DFT results

crystal & space group & method & remark & result \\
\hline
SbAs$_2$ & No. 12 & r2SCAN+rVV10 & - & g(E$_F$) 0.068 per eV per atom \\
FeAu$_3$F$_7$ & No. 65 & PET-OMat-S (machine-learned potential) & doubtful: it relaxed to a cell whose proportions differ from the given one's by over 8% & lowest ω$_{opt}$(Γ) (< 0 if imaginary) 24.11 cm⁻¹ \\